{"formula": "Ce2Cl5F2", "sg": "Cmmm", "xc": "r2SCAN+U", "electric field gradient V_zz at F [×10²¹ V/m²]": 4.32, "asymmetry parameter of the electric field gradient at F": 0.03}
{"formula": "rhombohedral SrAgAl4Si2", "sg": "R-3m, no. 166", "case": "spin-orbit: if heavy", "xc": "DFT-r2SCAN", "line resistivity at 8 nm linewidth and 300 K (square cross-section, r2SCAN with any spin-orbit coupling correction) [uOhm cm]": 39.4}
{"formula": "monoclinic Rb2LiPaTe4", "sg": "P2/m, no. 10", "xc": "DFT-HSE06", "computed E_g (direct) [eV]": 1.66, "computed fundamental gap including spin–orbit effects [eV]": 1.43, "computed lowest direct bandgap including spin-orbit interaction [eV]": 1.48}
{"formula": "monoclinic Sr3Cu3(PO4)4", "sg": "P21/c, no. 14", "xc": "DFT-r2SCAN", "E above hull [meV/atom]": 6, "cohesive energy E_c [eV/atom]": 5.36, "density [g/cm³]": 4.04}